Calculated properties

vanadium(IV) oxybromide in Immm was studied in r2SCAN+U+rVV10, where its paramagnetic Curie temperature θ_p equals 61 K.

Within r²SCAN, BaLa5Ag6 in Cmmm is found to have a width of the hyperbolic frequency range of 0.00 eV and a ⟨ε_2^inter⟩ (800–2500 nm) of 21.

BaIr3Sn2 in P6/mmm was studied in r²SCAN, where its ε″ (interband, 0.5 eV) equals 74, its ε″ (interband, 0.75 eV) equals 42, its ε″ (interband, 1 eV) equals 33, its ε″ (interband, 1.25 eV) equals 24, its ε″ (interband, 1.5 eV) equals 16 and its ε″ (interband, 2 eV) equals 17.

Within r²SCAN, Mg6AuAl2 in P-62m is found to have a width of the hyperbolic frequency range of 0.00 eV and a ⟨ε_2^inter⟩ (800–2500 nm) of 66.

Within r²SCAN, LaPrFeN2 in Pnma (remark: 4f moments left out) is found to have a site magnetic moment (max.) of 2.39 Bohr magnetons, a saturation magnetisation μ_0M_s of 0.32 T, an abs((N_↑ − N_↓)/(N_↑ + N_↓)) at E_F of 29 % and an E(lowest non-FM order) − E(FM) of 5 meV per magnetic atom.

Mg2MnSc3S8 in C2/m was studied in HSE, where its computed E_gap equals 0.8 eV.

Within r²SCAN, Ca2LaIr9 in R-3m is found to have a ħω_p of 2.74 eV, a v_F,rms of 2.35 ×10⁵ m/s, a ρλ of 17.5 ×10⁻¹⁶ Ω m², an ω_p,min of 2.31 eV, a maximum Drude plasma frequency of 2.94 eV and an electrical resistivity times electron mean free path (ρ·λ) for transport along the best axis of 16.1 ×10⁻¹⁶ Ω m².

Within r²SCAN, Ta4Rh5Zn in P4/mmm is found to have a Ta-5d N(E_F) per eV per Ta atom of 1.02, a Rh-4d N(E_F) per eV per Rh atom of 0.44 and a Zn-3d N(E_F) per eV per Zn atom of 0.014.

P63/mmc Os(10-11)/Cm ScAl3N4(010) [wurtzite (11-20)] was studied in r2SCAN+rVV10, where its minimum interfacial distance equals 2.07 Å and its interface dipole equals 1.71 eV.

Within r2SCAN+rVV10, Na3VSe4 in P-43m is found to have a quadrupole asymmetry parameter for selenium of 0.00.

Within SevenNet-0+D3(BJ) (machine-learned potential), SrMgSb in I4/mmm (at p = 4 GPa) is found to have a lowest optical phonon frequency at Γ (imaginary shown as negative) of 46.50 cm-1.

Ti2VC in P63/mmc was studied in PET-OMat-S (machine-learned potential), where its K_0 equals 141 GPa.